First-principles data

When alpha′-Ag$_{3}$In (space group Pm-3m) is calculated with r2SCAN, the ε″ (interband, 3 eV) is 5.5 and the ε″ (interband, 5 eV) is 3.8.

We ran r²SCAN shifted to the HSE06 gap on Mg$_{5}$TiO$_{4}$(BO$_{3}$)$_{2}$ (space group Pmc2$_{1}$) and found that its computed optical absorption onset relative to E$_{g}$ is 0.60 eV, its optical absorption edge at 10 μm⁻¹ (direct transitions only) is 4.80 eV, its coefficient of direct absorption for 589 nm light is 0.00 per μm and its ideal PCE at 0.5 μm absorber thickness (direct transitions only) is 8.3 %.

When the lanthanum nickel silver silicide La$_{2}$Ni$_{4}$AgSi$_{3}$ (space group P-4m2) is calculated with r2SCAN, the shear modulus is 39.3 GPa, the E-modulus is 107 GPa, the negative ratio of transverse to axial strain is 0.36, the density ρ is 7.00 g/cc, the bulk modulus (K) is 125 GPa and the universal anisotropic index is 0.68.

We ran r²SCAN+rVV10 on the thallium aluminum selenide TlAlSe$_{2}$ (space group I4/mcm) and found that its E$_{form}$ is -0.9 eV/atom.

We ran r²SCAN+U on LiFeAs$_{2}$O$_{7}$ (space group C2) and found that its total magnetic moment per atom is 0.0 μB/atom.

When HgGeF$_{5}$ (space group P-1) is calculated with r²SCAN+rVV10 shifted to the HSE06 gap, the long-wavelength refractive index is 1.67, the ε$_{∞}$ is 2.79, the n(589 nm) is 1.71, the optical anisotropy Δn in the long-wavelength limit is 0.211, the Δn(589 nm) is 0.272 and the Abbe number V$_{d}$ is 20.

When the molybdenum iron aluminum boride Mo$_{2}$Fe$_{5}$AlB$_{2}$ (space group P4/mbm) is calculated with r2SCAN, the total magnetic moment per atom is 0.0 μB/atom.

We ran r2SCAN on intermetallic TaNbPt (space group Fmm2) and found that its magnitude of e²qQ/h at the Nb site is 29.4 MHz and its frequency of the uppermost Nb NQR line is 4.73 MHz.

When the manganese zinc carbide Mn$_{3}$ZnC (space group Pm-3m) (-2.4% (110) biaxial strain) is calculated with PBEsol+DMFT, the computed energy gap is 0.0 eV.

When the magnesium iridium silicide Mg$_{2}$Ir$_{2}$Si (space group Immm) is calculated with r2SCAN, the reflectance at 450 nm is 40 %, the reflectance at 550 nm is 44 %, the reflectance at 633 nm is 47 % and the reflectance at 650 nm is 47 %.

When Ba2P7Cl (space group P21/m) is calculated with r²SCAN + spin-orbit coupling, the undoped Seebeck coefficient along the best-conducting direction at 900 K is 428 μV K⁻¹, the 900 K undoped thermopower along the axis of second-highest σ is -746 μV K⁻¹ and the Seebeck coefficient S of the undoped material at 900 K along the principal axis of lowest conductivity is -946 μV K⁻¹.

When the cerium iridium germanide CeIrGe$_{3}$ (space group I4mm) is calculated with r2SCAN, the total magnetic moment per atom is 0.1 μB/atom.

When I41/amd YSi2(001) on P63/mcm Sc5Ge3(0001), fit 4 is calculated with r²SCAN+rVV10, the work of separation (WoS) is 2.60 J m⁻², the shortest interatomic distance across the interface is 2.41 Å and the contact potential difference Φ(YSi$_{2}$) − Φ(Sc$_{5}$Ge$_{3}$) is 2.13 eV.

When Au4Sb (space group Imma) is calculated with r2SCAN, the ε″ (interband, 0.5 eV) is 103, the ε″ (interband, 0.75 eV) is 61, the ε″ (interband, 1 eV) is 42, the ε″ (interband, 1.25 eV) is 34, the ε″ (interband, 1.5 eV) is 29 and the ε″ (interband, 2 eV) is 23.

When Zn2SnO4 (space group Cmmm) is calculated with r2SCAN, the specific heat c$_{v}$ at 298 K is 0.434 kJ/(kg K).

We ran PET-OMat-S (machine-learned potential) on the calcium iridium phosphide CaIrP (space group Pmc2$_{1}$) and found that its volume is 20 Å^3/atom.

We ran r2SCAN on intermetallic Ba$_{2}$Cu$_{5}$Al$_{5}$ (space group Amm2) and found that its worst-axis resistivity scaling figure of merit ρ$_{0}$ × λ is 31.1 ×10⁻¹⁶ Ω m².

When Sn$_{4}$H$_{6}$Cl$_{10}$Si$_{4}$ (space group P-1) is calculated with GLLB-SC (remark: doubtful), the directionally averaged hole effective mass (harmonic mean) is 2.606 m_e.

We ran HSEsol on Ag$_{2}$ZnGeSe$_{3}$Te (space group Cm) and found that its computed energy gap is 0.4 eV.

When intermetallic V$_{2}$NiAl (space group P4/mmm) is calculated with r2SCAN, the electric field gradient V$_{zz}$ at V is 1.30 ×10²¹ V/m², the EFG asymmetry parameter η at the V site is 1, the magnitude of e²qQ/h at the V site is 1.63 MHz, the frequency of the uppermost V NQR line is 0.312 MHz, the electric field gradient V$_{zz}$ at Ni is -3.18 ×10²¹ V/m² and the EFG asymmetry parameter η at the Ni site is 0.00.

When CsMn(SeO$_{4}$)$_{2}$ (space group C2/m) is calculated with r2SCAN, the electron effective mass along [010] is 0.89 m_e.

We ran HSE06 on the chromium zirconium tin oxide CrZrSnO$_{6}$ (space group P4$_{2}$nm) and found that its computed smallest direct gap is 2.32 eV and its bandgap calculated with spin–orbit coupling (SOC) is 2.21 eV.

We ran r²SCAN+rVV10 on the barium cadmium telluride Ba$_{2}$CdTe$_{3}$ (space group Pnma) and found that its electron effective mass along [010] is 0.24 m_e, its m$_{e}$*[100] is 0.52 m_e and its electron effective mass along [001] is 1.4 m_e.

When the magnesium phosphide MgP$_{2}$ (space group Cmce) is calculated with r2SCAN (remark: without LO-TO splitting), the highest phonon wavenumber at q = 0 (without LO–TO splitting) is 463 cm⁻¹.

When Ba3ZrTi2O9 (space group Amm2) is calculated with PBEsol, the unit-cell edge length a is 4.064 Å, the unit cell dimension b is 5.706 Å, the c-axis lattice parameter is 17.12 Å, the density ρ is 6.216 g/cc, the average distance from each atom to its closest neighbor is 2.142 Å and the shortest center-to-vertex distance in the Ti coordination polyhedron is 1.930 Å.

We ran r²SCAN + spin-orbit coupling on holes in Na3PaF8 (space group I4/mmm) and found that its thermopower S with 1e+18 carriers/cm³ at 600 K is 819 μV K⁻¹, its thermopower S with 1e+19 carriers/cm³ at 600 K is 620 μV K⁻¹, its thermopower S with 1e+20 carriers/cm³ at 600 K is 423 μV K⁻¹ and its thermopower S with 1e+21 carriers/cm³ at 600 K is 230 μV K⁻¹.

When YMgIn (space group P-62m) is calculated with r2SCAN, the computed energy gap is 0.0 eV.

When CaAu8In3 (space group R3m) is calculated with r2SCAN, the electronic density of states N(E$_{F}$) with SO coupling is 0.47 per eV per atom.

We ran r²SCAN+rVV10 with HSE06 band edges on P63/mmc MoSe2(0001) on R-3 MgTiO3(0001) and found that its valence band lineup (MoSe$_{2}$ measured from MgTiO$_{3}$) is 1.30 eV and its conduction band lineup (MoSe$_{2}$ measured from MgTiO$_{3}$) is -2.57 eV.

When W5Si3 (space group I4/mcm) is calculated with r2SCAN, the worst-axis resistivity scaling figure of merit ρ$_{0}$ × λ is 17.7 ×10⁻¹⁶ Ω m².

When intermetallic Ta$_{3}$Ni$_{4}$ (space group I4/mmm) is calculated with r2SCAN, the unit-cell edge length a is 3.144 Å, the c-axis lattice parameter is 19.41 Å, the density ρ is 13.46 g/cc, the average distance from each atom to its closest neighbor is 2.577 Å, the shortest center-to-vertex distance in the Ta coordination polyhedron is 2.577 Å and the first-shell Ta bond distance (max.) is 3.151 Å.

When the cesium tin phosphide CsSnP (space group R3m) is calculated with HLE17, the electron effective mass m* is 0.20 m_e.